First-principles data

At the r²SCAN+rVV10 level, tetragonal TaO$_{2}$(100) on top of orthorhombic LaAsTe(001) shows a minimum interfacial distance of 2.28 Å and a dipole-induced potential shift at the interface of 0.69 eV. According to r²SCAN, tetragonal Cr-Rh-Pt compound CrRh$_{4}$Pt$_{4}$ (#139) has a Re(ε) at 633 nm of -20 and an imaginary part of the relative permittivity at 633 nm of 31. At the HSE06 level, vacancy-ordered double perovskite K$_{2}$TiCl$_{6}$ shows a calculated E$_{gap}$ of 3.39 eV. At the HSE06+BSE level, triclinic C$_{14}$H$_{14}$N$_{4}$O$_{6}$ (#2) (-1.5% uniaxial strain along [100]) shows an E$_{b}$^exc of the direct-exciton ground state of 1.417 eV. According to r²SCAN, Zn2Ga2Bi (I4/mmm) has an unscreened Drude ħω_p of 8.27 eV, a minimum Drude plasma frequency over polarization directions of 5.93 eV, a position of the lowest plasmon resonance of 13.27 eV, a plasmonic FOM (−Re ε/Im ε) at 633 nm of 1.2, an α$_{s}$ (opaque sample) of 17 % and a visible light transmission (VLT) through a 10 nm film of 9 %. According to PET-OMat-S (machine-learned potential), rhombohedral Ba$_{2}$Pd$_{6}$GeAs (#166) (remark: without LO-TO splitting) has a maximum zone-center phonon frequency (no LO-TO splitting) of 269 cm-1. According to r²SCAN+rVV10 with HSE06 band edges, the 2D heterostructure ZrNBr/BiITe (remark: this method failed a lab check: barrier for holes) has a valence band offset E$_{v}$(BiITe) − E$_{v}$(ZrNBr) of 1.228 eV. At the r²SCAN + SOC level, hole transport in orthorhombic SrBiO$_{2}$I (#63) shows a Seebeck coefficient S at T = 900 K and doping concentration 1e+18 cm⁻³ of 798 μV K⁻¹, a Seebeck coefficient S at T = 900 K and doping concentration 1e+19 cm⁻³ of 599 μV K⁻¹, a Seebeck coefficient S at T = 900 K and doping concentration 1e+20 cm⁻³ of 402 μV K⁻¹ and a Seebeck coefficient S at T = 900 K and doping concentration 1e+21 cm⁻³ of 210 μV K⁻¹. According to r²SCAN, tetragonal lithium palladium germanide (Li$_{3}$Pd$_{4}$Ge) (#139) has a magnitude of the Ge quadrupole coupling constant of 6.47 MHz and a highest-frequency Ge NQR line of 1.08 MHz. According to r²SCAN+rVV10, tetragonal Ba$_{4}$P$_{2}$O (#139) has a band gap pressure coefficient of -34.7 meV/GPa, a calculated dE_g/d ln V of 1.62 eV, a calculated slope of the minimum direct gap vs. ln(V/V$_{0}$) of 1.62 eV and a bulk modulus B of 46.5 GPa. According to r²SCAN+rVV10 shifted to the HSE06 gap, monoclinic thallium bismuth neptunium sulfide (Tl$_{3}$BiNp$_{2}$S$_{6}$) (#12) has a 589 nm refractive index for polarization 36° off the c-axis of 3.13, a real part of the refractive index at 589 nm with the electric field 18° off the a axis of 3.26 and a b-axis refractive index at 589 nm of 3.28. According to r²SCAN+D3(BJ), Al2Te2BrI (Cm) has a wavenumber of the lowest-lying optical phonon at the Brillouin zone centre (negative if imaginary) of 34.57 cm-1. At the r²SCAN + SOC level, ThCs2Br5Cl (I4mm) shows a r²SCAN energy gap with spin-orbit interaction of 4.37 eV. According to HISS, rhombohedral Pd-Cu compound PdCu (#166) has a mean density of states in a window of roughly ±0.4 eV centred on E$_{F}$ of 0.268 states/eV per atom. At the r²SCAN+U shifted to the HSE06 gap level, Cu2FeO4 (Imma) shows a static refractive index n(0) of 3.15, an ε$_{inf}$ of 9.94, a refractive index at a wavelength of 589 nm of 4.42, a long-wavelength birefringence of 0.484, a 589 nm birefringence of 1.128 and a direct absorption edge (α = 1 μm⁻¹) of 1.71 eV. At the r²SCAN's bands fitted to HSE06's (with spin-orbit coupling) level, cubic tin germanide (Sn$_{17}$Ge$_{6}$) (#217) (temperature: 300, bands: hse06, carriers: holes, doping: 19) shows a HSE06 band gap of the underlying bands, including spin–orbit coupling of 1.12 eV. At the r²SCAN level, LiVTe3O12 (P2) shows an E_above_hull of 51 meV per atom, a cohesive energy of the solid of 4.13 eV atom⁻¹, a ρ of 5.14 g cm⁻³ and a formation enthalpy with spin-orbit coupling of -1.341 eV atom⁻¹. At the r²SCAN level, tetragonal Ti-Ag compound Ti$_{3}$Ag$_{2}$ (#139) shows an enthalpy of formation of -0.01 eV atom⁻¹. According to r²SCAN, tetragonal Zr-Ti-Ag compound ZrTiAg (#107) has a wavenumber of the lowest-lying optical phonon at the Brillouin zone centre (negative if imaginary) of 122.1 cm-1. According to r²SCANh, rhombohedral TiSi$_{3}$C$_{4}$ (#160) has a calculated minimum direct band gap of 2.375 eV. At the PET-MAD-S 1.6 (machine-learned potential) level, In4AlN4Sb (R3m) shows a wavenumber of the lowest-lying optical phonon at the Brillouin zone centre (negative if imaginary) of 21.42 cm-1. At the r²SCAN+rVV10 level, Cmcm ZrGe2(010) on I41/a CaWO4(001) shows a minimum interfacial distance of 2.07 Å and a dipole-induced potential shift at the interface of 0.532 eV. According to PBEsol, trigonal cobalt palladium germanide (Co$_{6}$PdGe$_{4}$) (#156) has a wavenumber of the lowest-lying optical phonon at the Brillouin zone centre (negative if imaginary) of 60.08 cm-1. At the r²SCAN level, trigonal potassium lutetium molybdenum oxide (KLuMo$_{2}$O$_{8}$) (#164) shows a ΔE(VB1–VB2) of 0.00 eV.